First-principles data

- Ru₂NiSn in No. 123: DFT (PBEsol) lowest Γ-point phonon frequency excluding acoustic modes (imaginary reported as negative) 58.45 1/cm
- LaGaSe₂ in No. 31: HISS lowest Γ-point phonon frequency excluding acoustic modes (imaginary reported as negative) 51.22 1/cm
- TiMo₃Si₂C₆ in No. 156, +0.75% uniaxial deformation along [0001]: DFT (PBEsol) lowest Γ-point phonon frequency excluding acoustic modes (imaginary reported as negative) 43.88 1/cm
- Ti₂AlCu in No. 123: r2SCAN meta-GGA (remark: doubtful: a missing or small moment may come from starting with too little spin, or none) lowest Γ-point phonon frequency excluding acoustic modes (imaginary reported as negative) 163.3 1/cm